Simulation summary

crystal; space group; theory; result
CuK5PoO2; No. 123; r2SCAN+rVV10; "u_rms of K along c at 298 K 0.157 Å; √⟨u_⊥c²⟩ of K at 298 K 0.150 Å; u_rms of Cu along c at 298 K 0.112 Å; √⟨u_⊥c²⟩ of Cu at 298 K 0.118 Å; u_rms of Po along c at 298 K 0.138 Å; √⟨u_⊥c²⟩ of Po at 298 K 0.132 Å"
MnBa2B6O12; No. 148; r2SCAN+U; "u_rms of O along c at 298 K 0.145 Å; √⟨u_⊥c²⟩ of O at 298 K 0.085 Å"
VAgOF4; No. 14; r²SCAN; "Ag a-axis RMS displacement at 298 K 0.163 Å; √⟨u_b²⟩ of Ag at 298 K 0.171 Å; u_rms of Ag along c at 298 K 0.183 Å; V a-axis RMS displacement at 298 K 0.137 Å; √⟨u_b²⟩ of V at 298 K 0.140 Å; u_rms of V along c at 298 K 0.138 Å"
Mo2C (molybdenum carbide); No. 58; r²SCAN; "Mo a-axis RMS displacement at 298 K 0.055 Å; √⟨u_b²⟩ of Mo at 298 K 0.057 Å; u_rms of Mo along c at 298 K 0.054 Å; C a-axis RMS displacement at 298 K 0.067 Å; √⟨u_b²⟩ of C at 298 K 0.061 Å; u_rms of C along c at 298 K 0.059 Å"
AgZnCrF6 (silver zinc chromium fluoride); No. 163; r2SCAN+U; "u_rms of F along c at 298 K 0.152 Å; √⟨u_⊥c²⟩ of F at 298 K 0.131 Å"
AlBa3HO4; No. 62; r²SCAN; "Ba a-axis RMS displacement at 298 K 0.089 Å; √⟨u_b²⟩ of Ba at 298 K 0.085 Å; u_rms of Ba along c at 298 K 0.095 Å; Al a-axis RMS displacement at 298 K 0.076 Å; √⟨u_b²⟩ of Al at 298 K 0.072 Å; u_rms of Al along c at 298 K 0.077 Å"
InAgGeS4; No. 82; r2SCAN+rVV10; "u_rms of S along c at 298 K 0.139 Å; √⟨u_⊥c²⟩ of S at 298 K 0.123 Å"
Zn3In2Te6 (zinc indium telluride); No. 146; r2SCAN+rVV10; "u_rms of Zn along c at 298 K 0.138 Å; √⟨u_⊥c²⟩ of Zn at 298 K 0.131 Å; u_rms of In along c at 298 K 0.125 Å; √⟨u_⊥c²⟩ of In at 298 K 0.126 Å; u_rms of Te along c at 298 K 0.119 Å; √⟨u_⊥c²⟩ of Te at 298 K 0.116 Å"
YSiBO5; No. 144; r²SCAN; "u_rms of O along c at 298 K 0.076 Å; √⟨u_⊥c²⟩ of O at 298 K 0.081 Å"
SrCuP2O7; P21/c; r²SCAN; "P a-axis RMS displacement at 298 K 0.077 Å; √⟨u_b²⟩ of P at 298 K 0.070 Å; u_rms of P along c at 298 K 0.069 Å; O a-axis RMS displacement at 298 K 0.100 Å; √⟨u_b²⟩ of O at 298 K 0.091 Å; u_rms of O along c at 298 K 0.092 Å"
Zr3AlC (zirconium aluminum carbide); No. 63; r²SCAN; "C a-axis RMS displacement at 298 K 0.066 Å; √⟨u_b²⟩ of C at 298 K 0.073 Å; u_rms of C along c at 298 K 0.068 Å"
MnVF4 (manganese vanadium fluoride); No. 14; r2SCAN+U; "Mn a-axis RMS displacement at 298 K 0.091 Å; √⟨u_b²⟩ of Mn at 298 K 0.096 Å; u_rms of Mn along c at 298 K 0.092 Å; V a-axis RMS displacement at 298 K 0.081 Å; √⟨u_b²⟩ of V at 298 K 0.084 Å; u_rms of V along c at 298 K 0.081 Å"